Within r²SCAN+U+rVV10, RbBiMnCl6 (P-31c, No. 163) is found to have an absolute local spin moment on Mn including SOC of 4.50 Bohr magnetons and a net spin moment μS from a spin-orbit calculation of 5.00 μB per formula unit.
Within r2SCAN, VPt2Al4 (R-3m, No. 166) is found to have an absolute local spin moment on V including SOC of 2.19 Bohr magnetons and a net spin moment μS from a spin-orbit calculation of 2.64 μB per formula unit.
Na4Y3USe8 (R-3m, No. 166) was studied in r²SCAN+rVV10, where its absolute local spin moment on U including SOC equals 2.46 Bohr magnetons.
Within r2SCAN, CoPd5Pt6 (Immm, No. 71) is found to have an absolute local spin moment on Co including SOC of 2.33 Bohr magnetons, an absolute local spin moment on Pd including SOC of 0.22 Bohr magnetons, an absolute local spin moment on Pt including SOC of 0.26 Bohr magnetons and a net spin moment μS from a spin-orbit calculation of 4.80 μB per formula unit.
Within r2SCAN, Sr2CuWO6 (C2/m, No. 12) is found to have an absolute local spin moment on Cu including SOC of 0.68 Bohr magnetons.
La2NiIrO6 (P2_1/c, No. 14) was studied in r²SCAN+U, where its absolute local spin moment on Ni including SOC equals 1.66 Bohr magnetons.
CePaN2Se (I4mm, No. 107) was studied in r2SCAN, where its absolute local spin moment on Ce including SOC equals 0.73 Bohr magnetons and its net spin moment μS from a spin-orbit calculation equals 0.96 μB per formula unit.
Rb3La2NpSe6 (C2/m, No. 12) was studied in r²SCAN+rVV10, where its absolute local spin moment on Np including SOC equals 3.62 Bohr magnetons and its net spin moment μS from a spin-orbit calculation equals 3.88 μB per formula unit.
YTe (P-6m2) was studied in r²SCAN+rVV10, where its absolute local spin moment on Y including SOC equals 0.32 Bohr magnetons and its net spin moment μS from a spin-orbit calculation equals 0.82 μB per formula unit.
Within r2SCAN, Li2YPaSe4 (P2/m) is found to have an absolute local spin moment on Pa including SOC of 1.17 Bohr magnetons.
VPd6Bi (P4/mmm, No. 123) was studied in r2SCAN, where its absolute local spin moment on V including SOC equals 1.87 Bohr magnetons.
Within r2SCAN, ScHfFeRh (P4mm) is found to have an absolute local spin moment on Fe including SOC of 0.83 Bohr magnetons.